When hexagonal Pd2Sn3(0001) surface in P6_3/mmc, hexagonal (6.5 Å film) is calculated with HISS (remark: doubtful: it includes the strain energy of another functional's geometry), the surface formation energy is 0.89 J m-2.

We ran r2SCAN on Ag2RhF6 in P21/c and found that its ωp is 0.69 eV, its √⟨v_F²⟩ is 0.86 ×10⁵ m/s, its product of resistivity and mean free path is 93.8 ×10⁻¹⁶ Ω m², its ωp,min is 0.61 eV, its max. plasma freq. is 0.84 eV and its ρλ along the most favorable axis is 71.6 ×10⁻¹⁶ Ω m².

We ran r2SCAN on cubic Ru2ZnSb in Fm-3m, cubic and found that its spectral reflectance R(λ) at 450 nm is 48 %, its spectral reflectance R(λ) at 550 nm is 51 %, its spectral reflectance R(λ) at 633 nm is 44 % and its spectral reflectance R(λ) at 650 nm is 43 %.

When Zn0.0625Cd0.9375S/Hg0.125Zn0.625Mg0.25Se on CdS(001) is calculated with HSE06 with spin–orbit coupling, the Ec(Hg0.125Zn0.625Mg0.25Se) - Ec(Zn0.0625Cd0.9375S) is 0.355 eV, the Ev(Zn0.0625Cd0.9375S) - Ev(Hg0.125Zn0.625Mg0.25Se) is -0.516 eV, the calculated bandgap of Zn0.0625Cd0.9375S is 2.124 eV and the calculated bandgap of Hg0.125Zn0.625Mg0.25Se is 1.964 eV.

When crystalline Ta3HfN4 on amorphous ZrO2 is calculated with r2SCAN with HSE06 band edges (remark: a learned potential made the glass; doubtful), the barrier height ΦBp is 3.701 eV.

When orthorhombic BiCdFeO4 in Cmcm, orthorhombic is calculated with HSE06, the magnitude of the largest Fe magnetic moment within atomic spheres is 3.77 Bohr magnetons and the magnitude of the largest O magnetic moment within atomic spheres is 0.17 Bohr magnetons.

When valence-band holes in orthorhombic Ag2GeO3 in P2_12_12_1, orthorhombic is calculated with HSE06 with spin–orbit coupling, the S at carrier concentration 1e+18 cm⁻³ and T = 600 K is 688 μV K⁻¹, the S at carrier concentration 1e+19 cm⁻³ and T = 600 K is 490 μV K⁻¹, the S at carrier concentration 1e+20 cm⁻³ and T = 600 K is 294 μV K⁻¹ and the S at carrier concentration 1e+21 cm⁻³ and T = 600 K is 118 μV K⁻¹.

We ran r2SCAN+rVV10 on monoclinic RbNaAuAs in P2_1/m, monoclinic and found that its CBM effective mass is 0.20 m₀.

We ran PET-OMAD-S (machine-learned potential) on triclinic Ba7LaBi2Se4 in P1, triclinic (far pair) and found that its pair association energy (negative favors association) is -0.122 eV.

When tetragonal LaCu2InSn in P4/nmm, tetragonal is calculated with r2SCAN, the small-sphere absorption in water over the 400–700 nm range is 18 μm²/μm³ and the small-sphere absorption in water over the 700–1350 nm range is 8.1 μm²/μm³.

When orthorhombic Mo2Cr in Cmcm, orthorhombic is calculated with r2SCAN, the ρλ along the worst axis is 20.3 ×10⁻¹⁶ Ω m².

When the V_Sr defect in tetragonal Sr2TiO3F2 in P4/nmm, tetragonal (site 2c at 0.25 0.25 0.4) is calculated with DD-RSH-CAM, the transition level ε(0/-) measured from the VBM is 1.62 eV, the transition level ε(0/-) measured down from the CBM is 4.52 eV, the transition level ε(-/2-) measured from the VBM is 1.94 eV and the transition level ε(-/2-) measured down from the CBM is 4.21 eV.

When monoclinic Y2Ga2Al in C2/m, monoclinic is calculated with r2SCAN, the elastic tensor component C44 is 68.1 GPa, the elastic tensor component C55 is 51.0 GPa, the elastic tensor component C66 is 62.5 GPa, the elastic tensor component C15 is -5.8 GPa, the elastic tensor component C25 is 2.7 GPa and the elastic tensor component C35 is 1.0 GPa.

When K2NaTlAs2 in Ibam is calculated with r2SCAN with spin–orbit coupling, the hole-band spin splitting is 0.00 meV, the VB spin-splitting coefficient α is 0.00 eV Å, the conduction-electron spin splitting is 0.00 meV and the conduction-band spin-splitting coefficient α is 0.00 eV Å.

We ran r2SCAN on Sr5Pd2Au in I4/mcm and found that its formation energy from the elements is -0.55 eV/atom.

When hexagonal Ag2CuNiIn4 in P-6m2, hexagonal (2 + 2 superlattice) is calculated with HSE12 (remark: doubtful: the k-mesh, or the interpolation on it, may be too coarse), the DOS near EF (about ±0.4 eV) is 0.308 states/eV per atom.

When the Al_W defect in orthorhombic WP2 in Cmc2_1, orthorhombic (8.33% Al) is calculated with HSE06, the DOS near EF (about ±0.4 eV) is 0.139 states/eV per atom.

When monoclinic Pd5Te7 in C2/m, monoclinic is calculated with r2SCAN, the mean atomic volume is 24.4 Å^3/atom.

We ran r2SCAN on La2YMg9 in R-3m and found that its spectral reflectance R(λ) at 450 nm is 60 %, its spectral reflectance R(λ) at 550 nm is 65 %, its spectral reflectance R(λ) at 633 nm is 66 % and its spectral reflectance R(λ) at 650 nm is 66 %.

When SrZnOS in Pca21 is calculated with r2SCAN, the E_above_hull is 35 meV atom⁻¹, the cohesive energy Ec is 4.28 eV/atom and the crystallographic density Dx is 4.27 g/cc.

We ran r2SCAN with spin–orbit coupling on valence-band holes in hexagonal Na2OsO4 in P-62m, hexagonal (remark: The undoped crystal's own electrons and holes change the coefficient by 10 μV/K or more up to 10¹⁹ per cm³ at 600 K and up to 10²⁰ at 900 K, and the second set's often at heavier doping and lower temperature too. Those values hang on the gap, and on giving electrons and holes the same relaxation time. r2SCAN usually makes a gap too narrow. HSE06 gives these bands a gap of 1.79 eV) and found that its S at carrier concentration 1e+18 cm⁻³ and T = 600 K is 520 μV K⁻¹, its S at carrier concentration 1e+19 cm⁻³ and T = 600 K is 523 μV K⁻¹, its S at carrier concentration 1e+20 cm⁻³ and T = 600 K is 400 μV K⁻¹ and its S at carrier concentration 1e+21 cm⁻³ and T = 600 K is 205 μV K⁻¹.

When KNaCuP2O7 in P21/c is calculated with HSE06, the calculated Eg is 4.36 eV.

When Ru3Al2Ge in Cmmm is calculated with r2SCAN, the ruthenium 4d density of states at the Fermi energy per eV per ruthenium atom is 1.03, the aluminum 3p density of states at the Fermi energy per eV per aluminum atom is 0.12, the germanium 4s density of states at the Fermi energy per eV per germanium atom is 0.008 and the germanium 4p density of states at the Fermi energy per eV per germanium atom is 0.11.

When SrCo3B2 in P6/mmm is calculated with r2SCAN, the density of states at the Fermi level is 0.33 per eV per atom.